Simulation summary

MoVGaC (P-3m1) by DFT-r2SCAN => unit cell volume 99.81 Å³, number of atoms in the cell 8, volume per atom 12.48 Å³
U₃Pt₃Ga₈ (Imm2) by DFT-r2SCAN => unit cell volume (28 atoms) 518.6 Å³
TiTe₂ (P6₃mc) by rVV10 => cell volume V (Z = 2) 170.2 Å³
ordered V₄Mo₀.₅W₀.₅Al (I4/mmm) by DFT-HSE06 => cell volume 330.6 Å³, number of atoms in the cell 24, volume per atom 13.78 Å³
CuH₂ (P4₂/mnm) by PBE+D3 (remark: doubtful: it relaxed to a cell whose proportions differ from the given one's by over 8%) => unit-cell volume 42.83 Å³, number of atoms in the cell 6
chalcopyrite AgAlTe₂ by DFT (LDA) => unit cell volume 466.1 Å³, number of atoms in the cell 16, volume per atom 29.13 Å³
YRh₄Cd (F-43m) by DFT-r2SCAN => unit cell volume (24 atoms) 405.4 Å³
In₂CO (I-42d) by DFT-r2SCAN => volume of the unit cell 262.2 Å³, number of formula units Z 4
ordered In₀.₅Ga₀.₅N (Pmc2₁) by TPSS => unit cell volume (8 atoms) 109.2 Å³, volume per atom 13.65 Å³
ScTi₇Mo₂Al₆ (C2) by PET-OMAD-S (machine-learned potential) => cell volume V (Z = 2) 510.2 Å³
ZrMnSi₂ (Pbam) by DFT-r2SCAN => conventional cell volume 714.2 Å³, number of formula units Z 12
La2Pd4GaP3 (P-4m2) by DFT-r2SCAN => volume of the conventional unit cell 182.3 Å³, number of atoms in the cell 10
Y₃Sc₃RhSi₂ (P-62m) by optPBE-vdW => unit cell volume (Z = 1) 203.3 Å³
Li₅SbO₅ (C2/m) by vdW-DF-cx => unit cell volume (22 atoms) 226.3 Å³
ScPt₂In (I-4m2) by AM05 => cell volume 135.7 Å³, number of atoms in the cell 8
Si (P43212) by GFN1-xTB (tight binding) => unit-cell volume 242.6 Å³, number of atoms in the cell 12, volume per atom 20.21 Å³